Simulation summary

Mn3RuC (P-4m2)
functional: DFT-r2SCAN
cell volume: 59.50 Å³
number of formula units Z: 1
volume per atom: 11.90 Å³

L21 Ru2FeSn
functional: SevenNet-l3i5 (machine-learned potential)
cell volume (Z = 4): 236.1 Å³
volume per atom: 14.76 Å³

TaCd3 (Pm-3m)
functional: PET-OMat-S (machine-learned potential)
cell volume (4 atoms): 79.66 Å³

Ba6Sr5Mg (C2/m)
functional: DFT-r2SCAN
cell volume (24 atoms): 1388 Å³

ZnBe4Se5 (I-4m2)
functional: DFT-r2SCAN
cell volume: 364.8 Å³
number of atoms in the cell: 20

ordered Cd0.5Zn0.5Te (P3m1)
functional: CHGNet 0.3.0 (machine-learned potential)
cell volume (4 atoms): 130.6 Å³

LaNiO6I (P312)
functional: DFT-HSE06
cell volume: 120.6 Å³
number of atoms in the cell: 9

Hf3Co (Cmcm)
functional: HSE12s
cell volume: 313.4 Å³
number of formula units Z: 4
volume per atom: 19.59 Å³

PbZnSe2 (P3m1)
functional: rVV10
cell volume: 122.7 Å³
number of formula units Z: 1

CuPt-ordered GaAlAs2 (R3m)
functional: PET-OMAD-S (machine-learned potential)
cell volume (hexagonal axes): 274.0 Å³
number of formula units Z: 3

HfZrN (Cmmm)
functional: r2SCAN+SOC
cell volume: 188.8 Å³
number of formula units Z: 4
volume per atom: 15.73 Å³

Y3Rh2Al9 (Immm)
functional: DFT-r2SCAN
cell volume: 510.4 Å³
number of formula units Z: 2

RbKO (F-43m)
functional: DFT-PBEsol
cell volume (Z = 4): 277.6 Å³
volume per atom: 23.13 Å³

YInO3 (Cm)
functional: SevenNet-0+D3(BJ) (machine-learned potential)
cell volume: 397.8 Å³
number of formula units Z: 6

Pd2Sn (P6_3/mmc)
functional: r2SCAN-L
cell volume (6 atoms): 102.7 Å³

Mn2Fe2Co (R-3m)
functional: DFT-PBEsol
cell volume (hexagonal axes, Z = 3): 151.0 Å³
volume per atom: 10.07 Å³

rock-salt MgS (Fm-3m)
functional: MACE-MPA-0 (machine-learned potential)
cell volume (Z = 4): 141.8 Å³

TlVF3 (P6_3/mmc)
functional: r2SCAN+U
cell volume: 164.1 Å³
number of formula units Z: 2
volume per atom: 16.41 Å³

ZrRuCo2C (P4/mmm)
functional: MACE-MPA-0 (machine-learned potential)
cell volume: 60.33 Å³
number of formula units Z: 1

K2RuO2Cl4 (I4/mmm)
functional: vdW-DF-cx
cell volume (18 atoms): 418.3 Å³
volume per atom: 23.24 Å³

PtAlO2 (R-3m)
functional: DFT-PBE
cell volume (hexagonal axes, 12 atoms): 128.0 Å³

Zr10Ni10Cu3Sn4Bi9 (R3)
functional: DFT-r2SCAN
cell volume (hexagonal axes, Z = 3): 2283 Å³

NiHgGa (P4_2/mmc)
functional: DFT-PBEsol
cell volume: 102.6 Å³
number of atoms in the cell: 6

Al3BN4 (P-43m)
functional: rev-vdW-DF2
cell volume: 74.87 Å³
number of atoms in the cell: 8

TlFe2Cl6 (C2)
functional: r2SCAN+U+rVV10
cell volume (Z = 4): 1071 Å³

AuPS (Pnma)
functional: DFT-r2SCAN
cell volume: 242.3 Å³
number of atoms in the cell: 12

Pd2CuAs6 (Pca2_1)
functional: DFT-r2SCAN
cell volume: 648.7 Å³
number of formula units Z: 4

EuCdGeS4 (Ama2)
functional: rVV10
cell volume: 675.6 Å³
number of formula units Z: 4

Sr3FeTeO7 (I4mm)
functional: CHGNet 0.3.0 (machine-learned potential)
cell volume (Z = 2): 351.0 Å³

Ti2MoAl (P4_2/mmc)
functional: HSEsol
cell volume (8 atoms): 123.7 Å³
volume per atom: 15.46 Å³

LaZn2In (Pmma)
functional: r2SCAN+SOC
cell volume: 178.3 Å³
number of formula units Z: 2

NdSbTe4 (P4/nmm)
functional: optB86b-vdW
cell volume: 366.6 Å³
number of formula units Z: 2
volume per atom: 30.55 Å³